Cd₂Mg₃Te₅ [C2] by r2SCANh -> cell volume 683.4 Å³, number of atoms in the cell 20
TaCs₂OBrCl₄ [I4mm] by PBEsol -> conventional cell volume 548.0 Å³, number of formula units Z 2, volume per atom 30.44 Å³
CuB2O4 [I-42d] by r2SCAN -> unit-cell volume 741.7 Å³, number of formula units Z 12
CdBiSe₂I [C2/m] by r2SCAN+rVV10 -> cell volume (20 atoms) 582.6 Å³, volume per atom 29.13 Å³
Au₇Cs₃ [Cmmm] by r2SCAN -> cell volume V (Z = 2) 577.4 Å³, volume per atom 28.87 Å³
Co₃Fe₅Mn₂ [P2/m] by MEAM (force field) -> volume of the conventional unit cell (10 atoms) 117.3 Å³, volume per atom 11.73 Å³
FeMn₂CsSe₄ [P2] by r2SCAN -> cell volume V (8 atoms) 259.5 Å³
GaCoZr [P6̄2m] by MACE-MPA-0 (machine-learned potential) -> conventional cell volume 140.4 Å³, number of formula units Z 3
AlMg₂LiS₄ [I4̄2m] by r2SCAN -> cell volume (Z = 2) 341.1 Å³
LaK₂SbTe₃S [Pm] by rVV10 -> cell volume (Z = 1) 285.1 Å³
GaCo₄Mn₂ [Immm] by r2SCAN -> volume of the unit cell 644.6 Å³, number of atoms in the cell 56, volume per atom 11.51 Å³
Pd₅AcSi [P4/mmm] by r2SCAN -> unit cell volume 124.9 Å³, number of atoms in the cell 7, volume per atom 17.84 Å³